Computed values

We ran r2SCAN meta-GGA on Sr₄Hf₃SnO₁₂ (P1̄, #2) and found that its shear modulus is 94.0 GPa, its Young's modulus is 237 GPa, its Poisson ratio is 0.26, its density is 7.33 g/cm³, its hydrostatic bulk modulus is 167 GPa and its universal anisotropy index is 0.02.
When Cu₄Ge₂TeSSe₄ (Cm, #8) (2 + 2 superlattice) is calculated with DFT (PBEsol), the volume is 21 Å³ per atom.
We ran r²SCAN+rVV10 on a-Si₀.₉B₀.₁Ox (remark: a learned potential made the glass; this method failed its lab check; its conductivities tend to be low) and found that its Allen-Feldman thermal conductivity (100 K) is 0.429 W/(m K), its Allen-Feldman thermal conductivity (150 K) is 0.596 W/(m K), its Allen-Feldman thermal conductivity (200 K) is 0.714 W/(m K), its Allen-Feldman thermal conductivity (250 K) is 0.801 W/(m K), its Allen-Feldman thermal conductivity (400 K) is 0.957 W/(m K) and its Allen-Feldman thermal conductivity (500 K) is 1.01 W/(m K).
When Ca2PtCu3Sn4 (P-4m2) is calculated with r2SCAN meta-GGA, the field gradient Vzz (Ca) is -0.40 ×10²¹ V/m², the field gradient's asymmetry (Ca) is 0.92, the quadrupole coupling size (Ca) is 0.393 MHz and the highest NQR line (Ca) is 0.076 MHz.
When NiPt (Pmma, #51) is calculated with DFT (PBEsol), the plasma energy (carriers by spin, majority) is 4.6 eV, the states at Fermi level (carriers by spin, majority) is 0.30 per eV per atom, the electron phonon coupling lambda (carriers by spin, majority) is 0.16, the transport electron phonon coupling (carriers by spin, majority) is 0.16, the plasma energy (carriers by spin, minority) is 4.2 eV and the states at Fermi level (carriers by spin, minority) is 1.28 per eV per atom.
When BaLa₂O₄ (Pnma, #62) is calculated with r2SCAN meta-GGA, the formation energy is -3.4 eV per atom.
We ran mTASK on Y₂In₃Ga₃N₈ (P3m1, #156) and found that its calculated smallest direct gap is 1.402 eV.
When a fluorine dopant on a sulfur site in Rb₂Hg₃S₄ (Ibam, #72) is calculated with r²SCAN+rVV10 with HSE06 band edges, the emission width at 300 K (electron capture at charge 0) is 0.47 eV.
When LaIn7 (Fm-3m) is calculated with r2SCAN meta-GGA, the shear modulus is 16.8 GPa, the Young's modulus is 44.8 GPa, the Poisson ratio is 0.34, the density is 7.21 g/cm³, the hydrostatic bulk modulus is 46.2 GPa and the universal anisotropy index is 0.36.
We ran r2SCAN meta-GGA on MnNi2Rh (P4/mmm) and found that its reflectance (450 nm) is 63 %, its reflectance (550 nm) is 61 %, its reflectance (633 nm) is 56 % and its reflectance (650 nm) is 56 %.
We ran HSE06 hybrid DFT on Mg₄ZnSe₅ (R3m, #160) and found that its elastic constant C13 is 32.73 GPa, its elastic constant C33 is 89.04 GPa, its elastic constant C44 is 15.96 GPa, its Poisson's ratio (Hill average) is 0.335, its longitudinal speed of sound in a polycrystal is 4.603 km/s and its transverse speed of sound in a polycrystal is 2.295 km/s.
When ScSeS (P1̄, #2) is calculated with DFT (PBEsol), the shear modulus (Hill average) is 35.82 GPa, the Young's modulus (Hill average) is 88.89 GPa, the Poisson's ratio (Hill average) is 0.241, the longitudinal speed of sound in a polycrystal is 4.946 km/s, the transverse speed of sound in a polycrystal is 2.891 km/s and the elastic Debye temperature is 350.8 K.
We ran HSE06 hybrid DFT on K₂EuCuCl₆ (I4/mmm, #139) and found that its calculated gap of one spin is 5.35 eV.
We ran r2SCAN meta-GGA on NaTl₂Sc₃F₁₂ (R3̄m, #166) and found that its electron mass (in the ab plane) is 2.1 m_e and its electron mass (along c) is 0.62 m_e.
We ran r2SCAN meta-GGA on MoRhP (Pnma) and found that its states at the Fermi level per eV per atom of its element (Mo 4d) is 0.57, its states at the Fermi level per eV per atom of its element (Rh 4d) is 0.31 and its states at the Fermi level per eV per atom of its element (P 3p) is 0.062.
When V₉MoW (Cm, #8) (at 1.5 GPa) is calculated with r2SCAN meta-GGA, the longest distance from W to its first shell of neighbours is 3.055 Å and the change in volume is -0.695 %.